According to HSE06 with spin–orbit coupling, holes in Ba₂MgSeO₆ (Fm3̄m, no. 225) has a Seebeck coefficient at 900 K (doping 1e+18 per cm³) of 858 μV/K, a Seebeck coefficient at 900 K (doping 1e+19 per cm³) of 659 μV/K, a Seebeck coefficient at 900 K (doping 1e+20 per cm³) of 461 μV/K and a Seebeck coefficient at 900 K (doping 1e+21 per cm³) of 264 μV/K. According to DFT (r2SCAN), the (100) surface of cubic Laves phase YCo2 (Fd-3m) (ending in Y over 2 Co) has a work function of 2.7 eV. At the DFT (r2SCAN) level, KNaAg₂C₄N₄ (P2/m, no. 10) (at p = 8 GPa) shows a computed smallest direct gap of 2.551 eV. At the r2SCAN+rVV10 level, MoReS₄ (P6̄m2, no. 187) (at p = 1.5 GPa) shows a change in volume of -3.007 %. According to r2SCAN+rVV10, C₁₁H₁₂N₂O (P2₁, no. 4) has a nearest neighbours (C–H) of 1.08 Å, a nearest neighbours (C–O) of 1.23 Å and a nearest neighbours (C–N) of 1.28 Å. According to r2SCAN+SOC, L12 MnNi₃ (Pm3̄m, no. 221) has a density of states within about 0.2 eV of the Fermi level of 0.504 states/eV per atom, a largest spin moment on one atom of 3.623 μB and a largest orbital moment on one atom, in size of 0.032 μB. In the lab, it shows an ordered moment of 3.2 μB (for Mn, ordered alloy). According to r2SCAN+rVV10, titanium monosilicide (210) on top of tellurium trioxide (011̄2) has a shortest distance across of 1.68 Å and an interface dipole of -3.23 eV. At the r2SCAN+rVV10 with HSE06 band edges level, N on Se's site in W3Se4S2 (P-6m2) (site 2g at 0 0 0.4) (remark: further charges may be stable; The perfect crystal gains by a distortion that a defect or a carrier set off in another calculation, so it is probably unstable at 0 K, and these numbers are for the undistorted form) shows a unpaired electrons (charge 0) of 1 and a unpaired electrons (charge -1) of 0.00. At the hybrid DFT (HSE06) level, kesterite Ag₂ZnSiSe₄ shows a computed least direct gap of 1.98 eV and a computed band gap with spin-orbit coupling of 1.93 eV. According to DFT (r2SCAN), YScRhZn (F-43m) has an electrons per atom (filled shells, Zn 3d) of 9.9 and a band centre from the Fermi level (filled shells, Zn 3d) of -7.44 eV. According to r2SCAN+SOC, a Pd substitutional on Pt (PdPt) (9-fold site) in BaPt₃As (C2/c, no. 15) (substitution level 1/18) has a density of states within about 0.4 eV of the Fermi level of 0.445 states/eV per atom. At the DFT (r2SCAN) level, LaAu₂In₂ (P4/nmm, no. 129) shows a width of hyperbolic range of 0.00 eV and a mean interband ε2 from 800 to 2500 nm of 28. At the DFT (r2SCAN) level, CaIrSi₂ (Cmcm, no. 63) shows a mean Bader basin volume (Ca) of 13.1 Å³, a mean Bader basin volume (Ir) of 26.6 Å³ and a mean Bader basin volume (Si) of 16.7 Å³. According to r2SCAN+U, Li₂Tl₃MoF₉ (P3̄m1, no. 164) has a magnetisation of 0.10 T. At the r2SCAN+rVV10 level, Y4GeSbTe2 (P2/m) shows a states at Fermi level with spin-orbit coupling of 0.25 per eV per atom. At the DFT (r2SCAN) level, CrP (Pnma) shows a net magnetic moment of 0.0 μB per atom. At the r2SCAN with spin–orbit coupling level, YAuGeS₃ (Cmcm, no. 63) shows a valence spin splitting of 0.00 meV, a valence spin splitting coefficient α of 0.00 eV Å, a conduction spin splitting of 0.00 meV and a conduction spin splitting coefficient α of 0.00 eV Å. At the r2SCAN+rVV10 with HSE06 band edges level, Se on Cd's site in Cd4Te3Se (Pmm2) (site 1a at 0 0 0, in the growth that favours it most) (remark: further charges may be stable) shows a formation energy with Fermi level in mid gap of 1.70 eV. At the DFT (r2SCAN) level, the (201̄) face of La₂MgCo (C2/m, no. 12) (terminated by La over Mg) shows a work function of 2.8 eV. At the DFT (r2SCAN) level, Ba₂Pt₅Ag₅ (Pmmm, no. 47) shows a states at Fermi level with spin-orbit coupling of 0.32 per eV per atom. According to DFT (r2SCAN), Al₇B₁₈ (R3̄m, no. 166) has a shear modulus of 117 GPa and a Young's modulus of 290 GPa. At the r2SCAN+D3(BJ) level, K₂TeO₃ (P321, no. 150) shows a lowest optical phonon at the zone centre (negative if imaginary) of 73.24 cm⁻¹, a mean electronic relative permittivity of 2.747, a long-wavelength refractive index (mean over directions) of 1.657 and a birefringence (extraordinary less ordinary index) of -0.058. According to r2SCAN+rVV10, Cs₂ThBr₅Cl (I4mm, no. 107) has a distance to the next valence band of 0.03 eV. According to DFT (r2SCAN), MgCu₅ (P6̄2m, no. 189) has a resistivity at 300 K of 4 μΩ cm. According to hybrid DFT (HSE06), AcCuTe2 (P21/c) has a computed least direct gap of 1.42 eV and a computed band gap with spin-orbit coupling of 1.16 eV. According to DFT (r2SCAN), C₄H₅F₂NO₂ (P2₁/c, no. 14) (at p = 4.5 GPa) has a computed band gap of 6.1 eV. At the MACE-MPA-0 (machine-learned potential) level, Mo₂GaC MAX phase (+1% (0001) biaxial strain) shows a lowest optical phonon at the zone centre (negative if imaginary) of 55.64 cm⁻¹. At the DFT (r2SCAN) level, BaRh₃ (R3̄m, no. 166) shows a resistivity times mean free path along worst axis of 32.3 ×10⁻¹⁶ Ω m². At the DFT (r2SCAN) level, amorphous Co56P21Zr12B11 (remark: a learned potential made the glass) shows a harmonic heat capacity (500 K) of 0.456 J/(g K) and a harmonic heat capacity (600 K) of 0.464 J/(g K). According to r2SCAN+U, MgMnAu2O6 (C2/c) has an electron mass (at 2° from [101]) of 2.0 m_e, an electron mass (at 23° from c) of 3.8 m_e and an electron mass (along b) of 11 m_e. At the hybrid DFT (HSE06) level, TaPt6Pb (Amm2) (remark: doubtful: it includes the strain energy of another functional's geometry) shows an energy relative to the P4/mmm order of 20.64 meV/atom. At the DFT (r2SCAN) level, NbPd₄Au₂ (P1, no. 1) shows a formation energy of -0.3 eV per atom.